First-principles data

Task: estimate the r²SCAN result for tetragonal IrCu3 (P4/nmm, No. 129).
Answer: avg. Im ε_inter for λ from 800 to 2500 nm 56

Task: estimate the r²SCAN result for tetragonal ZrRh5As (P4/mmm, No. 123).
Answer: avg. Im ε_inter for λ from 800 to 2500 nm 39

Task: estimate the r²SCAN result for orthorhombic Cu2AgAu8 (Cmmm, No. 65).
Answer: avg. Im ε_inter for λ from 800 to 2500 nm 40

Q: What does r²SCAN give for orthorhombic CaRuB4 (Cmmm, No. 65)?
A: The avg. Im ε_inter for λ from 800 to 2500 nm is 14.

Task: estimate the r²SCAN+rVV10 result for tetragonal Ba2PdAg3Bi4 (P-4m2, No. 115).
Answer: avg. Im ε_inter for λ from 800 to 2500 nm 26

Task: estimate the r²SCAN result for orthorhombic Cu6Au5Si (Immm, No. 71).
Answer: avg. Im ε_inter for λ from 800 to 2500 nm 48

Task: estimate the r²SCAN result for Ti4CoCu (P4/mmm).
Answer: avg. Im ε_inter for λ from 800 to 2500 nm 41

Task: estimate the r²SCAN result for tetragonal V2CuAl (P4/mmm, No. 123).
Answer: avg. Im ε_inter for λ from 800 to 2500 nm 21

Task: estimate the r²SCAN result for hexagonal Sc3Ru2In3 (P-62m, No. 189).
Answer: avg. Im ε_inter for λ from 800 to 2500 nm 52

Q: What does r²SCAN give for SrPd4Si (Pmma)?
A: The avg. Im ε_inter for λ from 800 to 2500 nm is 35.

Q: What does r²SCAN give for tetragonal ordered Mg0.2Zn0.8Ag (P4/mmm, No. 123)?
A: The avg. Im ε_inter for λ from 800 to 2500 nm is 9.8.

Q: What does r²SCAN give for orthorhombic ordered TiGe0.5Si1.5 (Pmmn, No. 59)?
A: The avg. Im ε_inter for λ from 800 to 2500 nm is 26.

Q: What does r²SCAN+rVV10 give for tetragonal LaYSb (I4/mmm, No. 139)?
A: The avg. Im ε_inter for λ from 800 to 2500 nm is 24.

Task: estimate the r²SCAN result for orthorhombic Ba3Au2Al9 (Immm, No. 71).
Answer: avg. Im ε_inter for λ from 800 to 2500 nm 35

Task: estimate the r²SCAN result for tetragonal La2Pd4GeAs3 (P-4m2, No. 115).
Answer: avg. Im ε_inter for λ from 800 to 2500 nm 30

Q: What does r²SCAN give for triclinic Mg2ZnSi2 (P-1, No. 2)?
A: The avg. Im ε_inter for λ from 800 to 2500 nm is 21.

Task: estimate the r²SCAN result for tetragonal Y2Pd3GaSi4 (P-4m2, No. 115).
Answer: avg. Im ε_inter for λ from 800 to 2500 nm 24

Task: estimate the r²SCAN result for monoclinic Nb2Te3 (P2_1/m, No. 11).
Answer: avg. Im ε_inter for λ from 800 to 2500 nm 18

Q: What does r²SCAN give for monoclinic Y4Ga5Ge2 (P2/m, No. 10)?
A: The avg. Im ε_inter for λ from 800 to 2500 nm is 33.

Q: What does r²SCAN give for YScMn2Si2 (P4mm)?
A: The avg. Im ε_inter for λ from 800 to 2500 nm is 25.

Task: estimate the r²SCAN result for ZrPtSi2 (Cmcm).
Answer: avg. Im ε_inter for λ from 800 to 2500 nm 37

Task: estimate the r²SCAN result for tetragonal TaV2Ga (P4/mmm, No. 123).
Answer: avg. Im ε_inter for λ from 800 to 2500 nm 30

Q: What does r²SCAN give for Ti2Pd2Au (Cmcm)?
A: The avg. Im ε_inter for λ from 800 to 2500 nm is 30.

Q: What does r²SCAN give for tetragonal W2Ru5Ir (I4/mmm, No. 139)?
A: The avg. Im ε_inter for λ from 800 to 2500 nm is 56.